crystal; space group; method; result
LaAlTa2O8; Cm; MACE-MPA-0+D3(BJ) (machine-learned potential); "G_VRH 51.48 GPa; aggregate Young's modulus Y (VRH) 132.2 GPa; Poisson's ratio (Voigt–Reuss–Hill average) 0.284"
ordered MgS0.25Te0.75; P3m1; PET-OMat-S (machine-learned potential); "G_VRH 12.04 GPa; aggregate Young's modulus Y (VRH) 32.59 GPa; elastic stiffness c11 54.12 GPa; elastic stiffness c12 30.21 GPa; elastic stiffness c13 26.21 GPa; elastic stiffness c33 58.98 GPa"